DFT results

With GGA-PBE, we obtain for bismuth sulfoiodide in Pnma, No. 62 a calculated Eg of 1.9 eV. When it is measured, the optical gap is 1.64 eV (optical absorption).

Calculations on Ag(IO3)2 in P21, No. 4 with r2SCAN+rVV10 yield a D_calc of 5.75 g/cm^3 and a crystal binding energy relative to isolated atoms of 2.87 eV/atom.

With r2SCAN+D4, we obtain for BiSbI4Cl2 in Cm, No. 8 a magnetic moment per atom of 0.0 μ_B/atom.

Calculations on Ba2ZnTeO6 in Fm-3m with GGA-PBEsol yield a D_calc of 7.002 g/cm^3, a mean NN distance of 2.149 Å, a unit-cell parameter a of 8.116 Å and an average Te-site bond length (6 nearest neighbors) of 1.949 Å.

With GGA-PBE, we obtain for lithium arsenide in P63/mmc, No. 194 (using the Li3P cell parameters) a me* of 0.27 mₑ.

Calculations on SmO2H in R-3m, No. 166 with r²SCAN yield a D_calc of 5.79 g/cm^3 and an energy relative to the most stable decomposition products of 157 meV atom⁻¹.

Calculations on Cs3Fe2Cl9 in P-3m1 with r2SCAN+U+rVV10 yield a D_calc of 3.58 g/cm^3.

With r2SCAN+U, we obtain for NaCrTi2O6 in Cmmm, No. 65 an enthalpy of formation of -2.7 eV/atom.

Calculations on Ba3SnS in Pnma, No. 62 (temperature: 300) with r2SCAN+rVV10 yield a κL along the highest-κ direction at 300 K (r2SCAN, BTE) of 0.97 W/(m K), an average LTC at 300 K excluding isotope scattering, from r2SCAN Boltzmann transport calculations of 0.87 W/(m K), a mean relative phonon linewidth at 300 K (dispersion-corrected r2SCAN) of 2.2 %, an off-diagonal share of the phonon thermal conductivity at 300 K (r2SCAN including dispersion interactions) of 13 %, a Γ_4ph/Γ_total of heat-carrying phonons at 300 K (r2SCAN, BTE) of 14 % and a r2SCAN BTE mean free path Λ50 at 50% thermal conductivity accumulation at 300 K of 16.9 nm.

With PET-OMat-S (machine-learned potential), we obtain for MgCu2 in P6/mmm, No. 191 (using the LaCu2 cell parameters) an arithmetic mean of the Voigt and Reuss shear moduli of 8.07 GPa, an E_VRH of 21.18 GPa, a stiffness matrix element C11 of 50.94 GPa, a stiffness matrix element C12 of 34.77 GPa, a stiffness matrix element C13 of 11.51 GPa and a stiffness matrix element C33 of 12.11 GPa. Measurements on unstrained MgCu2 (Fd-3m) find a shear modulus of 36 GPa (Voigt average from measured stiffnesses).

Calculations on AgCrF5 in P-1, No. 2 with r2SCAN+U yield a largest site-resolved magnetic moment of 2.28 μ_B and a saturation magnetic polarisation Js of 0.00 T.

With r²SCAN, we obtain for CsTcH8 in P-62m, No. 189 an enthalpy of formation of -0.1 eV/atom.

With HSE, we obtain for lithium perrhenate in P3121, No. 152 a calculated minimum direct band gap of 6.00 eV.

With MACE-MPA-0 (machine-learned potential), we obtain for the I_Hg⁰ defect in CdHgAsI in R3m, No. 160 (28-atom simulation cell, with respect to the elemental phases) a formation energy of -0.4 eV.

With GW (G₀W₀@PBE), we obtain for h-scandium nitride in P63/mmc, No. 194 a calculated Eg of 1.4 eV. Experiment gives ScN (Fm-3m) a band gap of 0.9 eV.

Calculations on NaRhO2 in R-3m, No. 166 (using the CuRhO2 cell parameters) with MACE-MPA-0 (machine-learned potential) (remark: without LO-TO splitting) yield a highest Γ-point phonon frequency of 739 1/cm.